At the HSE06 level, Ca3AsCl3 (#221) shows a hole Fermi surface complexity factor (HSE06) of 1.8, a smallest eigenvalue of the HSE06 hole effective mass tensor of 0.55 mₑ, a HSE06 hole effective mass along the heaviest direction of 0.55 mₑ, a smallest HSE06 direct gap between the top two valence bands near the band edge of 0.00 eV, an assured hole complexity factor calculated with the HSE06 hybrid functional of 1.8 and an assured HSE06 hole DOS effective mass of 0.81 mₑ.
At the HSE06 level, Pb2Dy2O7 (Fd-3m) (remark: without spin-orbit coupling) shows a hole Fermi surface complexity factor (HSE06) of 4.0, a smallest eigenvalue of the HSE06 hole effective mass tensor of 2.22 mₑ, a HSE06 hole effective mass along the heaviest direction of 2.22 mₑ, a smallest HSE06 direct gap between the top two valence bands near the band edge of 0.00 eV, an assured hole complexity factor calculated with the HSE06 hybrid functional of 4.0 and an assured HSE06 hole DOS effective mass of 5.55 mₑ.
At the HSE06 level, chalcopyrite AgGaSe2 shows a hole Fermi surface complexity factor (HSE06) of 1.1, a smallest eigenvalue of the HSE06 hole effective mass tensor of 0.34 mₑ, a HSE06 hole effective mass along the heaviest direction of 0.75 mₑ, a smallest HSE06 direct gap between the top two valence bands near the band edge of 0.16 eV, an assured hole complexity factor calculated with the HSE06 hybrid functional of 1.1 and an assured HSE06 hole DOS effective mass of 0.58 mₑ.